DFT results

## monoclinic MgP4Zr3 (P2/c, No. 13)
r²SCAN results
Zr 4d contribution to N(E_F) in states per eV per Zr atom: 0.72
P 3p contribution to N(E_F) in states per eV per P atom: 0.12

## PdPtCuIn (F-43m)
r²SCAN results
Pd 4d contribution to N(E_F) in states per eV per Pd atom: 0.31
Pt 5d contribution to N(E_F) in states per eV per Pt atom: 0.34
Cu 3d contribution to N(E_F) in states per eV per Cu atom: 0.12
In 5s contribution to N(E_F) in states per eV per In atom: 0.064
In 5p contribution to N(E_F) in states per eV per In atom: 0.42

## Cs3Pb2Br9 (P-3m1)
r²SCAN+rVV10 results
Pb 6s contribution to N(E_F) in states per eV per Pb atom: 0.15
Pb 6p contribution to N(E_F) in states per eV per Pb atom: 0.018
Br 4p contribution to N(E_F) in states per eV per Br atom: 0.094

## tetragonal Hf3NbZn4 (P4/mmm, No. 123)
r²SCAN results
Hf 5d contribution to N(E_F) in states per eV per Hf atom: 0.39
Nb 4d contribution to N(E_F) in states per eV per Nb atom: 0.42
Zn 3d contribution to N(E_F) in states per eV per Zn atom: 0.007

## orthorhombic CuIrPtZr (Pmmm, No. 47)
r²SCAN results
Zr 4d contribution to N(E_F) in states per eV per Zr atom: 0.26
Ir 5d contribution to N(E_F) in states per eV per Ir atom: 0.13
Pt 5d contribution to N(E_F) in states per eV per Pt atom: 0.084
Cu 3d contribution to N(E_F) in states per eV per Cu atom: 0.10

## cubic Ca3GaN (Pm-3m, No. 221)
r²SCAN results
Ca 3d contribution to N(E_F) in states per eV per Ca atom: 0.36
Ga 4s contribution to N(E_F) in states per eV per Ga atom: 0.017
Ga 4p contribution to N(E_F) in states per eV per Ga atom: 1.61
N 2p contribution to N(E_F) in states per eV per N atom: 0.18

## orthorhombic Al2AuBaMg (Imm2, No. 44)
r²SCAN results
Ba 5d contribution to N(E_F) in states per eV per Ba atom: 0.81
Au 5d contribution to N(E_F) in states per eV per Au atom: 0.068
Al 3p contribution to N(E_F) in states per eV per Al atom: 0.53

## hexagonal PtScSi (P-62m, No. 189)
r²SCAN results
Sc 3d contribution to N(E_F) in states per eV per Sc atom: 0.52
Pt 5d contribution to N(E_F) in states per eV per Pt atom: 0.28
Si 3p contribution to N(E_F) in states per eV per Si atom: 0.25

## hexagonal As2CoSc6 (P-62m, No. 189)
r²SCAN results
Sc 3d contribution to N(E_F) in states per eV per Sc atom: 0.65
Co 3d contribution to N(E_F) in states per eV per Co atom: 0.26
As 4s contribution to N(E_F) in states per eV per As atom: 0.006
As 4p contribution to N(E_F) in states per eV per As atom: 0.052

## monoclinic Ge4InLa4Rh (C2/m, No. 12)
r²SCAN results
La 5d contribution to N(E_F) in states per eV per La atom: 0.64
La 4f contribution to N(E_F) in states per eV per La atom: 0.075
Rh 4d contribution to N(E_F) in states per eV per Rh atom: 0.66
In 5s contribution to N(E_F) in states per eV per In atom: 0.15
In 5p contribution to N(E_F) in states per eV per In atom: 0.21
Ge 4s contribution to N(E_F) in states per eV per Ge atom: 0.029

## orthorhombic AlSiTm (Cmcm, No. 63)
r²SCAN results
Tm 5d contribution to N(E_F) in states per eV per Tm atom: 0.37
Al 3p contribution to N(E_F) in states per eV per Al atom: 0.094
Si 3p contribution to N(E_F) in states per eV per Si atom: 0.21

## FePt2Cu (I4/mmm)
r²SCAN results
Fe 3d contribution to N(E_F) in states per eV per Fe atom: 0.55
Pt 5d contribution to N(E_F) in states per eV per Pt atom: 0.26
Cu 3d contribution to N(E_F) in states per eV per Cu atom: 0.14